First-principles data

ordered Sn0.5Ge0.5 (P63mc) by LDA => density of states within about 0.2 eV of the Fermi level 0.046 states/eV per atom
YMg4Cu intermetallic (Pmma) by r²SCAN => electrons outside the atoms per formula unit 0.36
C4H8N10O6 (P-1) by r2SCAN+rVV10 => electron density of states mass 13 m_e, effective density of conduction states at 300 K 1.2e+21 per cm³, distance to the next conduction band 0.27 eV, hole mass 20 m_e, hole density of states mass 11 m_e, effective density of valence states at 300 K 8.9e+20 per cm³
FeNi4Zn intermetallic (C2/m) by r²SCAN => volume 11 Å³/atom
Cu2HgSiSe2S2 (C2) by r²SCAN => static dielectric constant 15
CaS (100) (Fm-3m) with a DyH2 (110) (Fm-3m) overlayer by r2SCAN+rVV10 => shortest distance across 2.53 Å, interface dipole -0.365 eV
Mn2CoAl3 intermetallic (P4/mmm) by r²SCAN => plasma frequency 3.08 eV, rms Fermi velocity 3.56 ×10⁵ m/s, resistivity times mean free path 21.0 ×10⁻¹⁶ Ω m², lowest plasma frequency 3.00 eV, highest plasma frequency 3.23 eV, resistivity times mean free path along best axis 17.8 ×10⁻¹⁶ Ω m²
SnAs2Se4 (Cmcm) by r2SCAN shifted to the HSE06 gap => calculated onset above band gap 0.45 eV, onset of direct absorption at 10 per μm 0.98 eV, direct absorption at 589 nm 73 per μm, efficiency of an ideal solar cell 0.5 μm thick by direct absorption 3.1 %
YHfN2 (R-3m) by r²SCAN => field gradient Vzz (N) -0.16 ×10²¹ V/m², field gradient's asymmetry (N) 0.00, quadrupole coupling size (N) 0.081 MHz, highest NQR line (N) 0.061 MHz
C5H12AlN (P21/c) by r2SCAN+rVV10 => bulk over shear modulus 1.73, longitudinal sound speed 3.84 km/s, transverse sound speed 2.19 km/s, mean sound speed 2.44 km/s, Debye temperature 355 K, minimum lattice thermal conductivity 1.1 W/(m K)
Al4GeSiTe2 (Cm) by r2SCAN+rVV10 => volume 26 Å³/atom
rubidium calcium cerium sulfide (Rb2CaCe2S6) (C2/m) by r2SCAN+rVV10 => distance to the next valence band 0.05 eV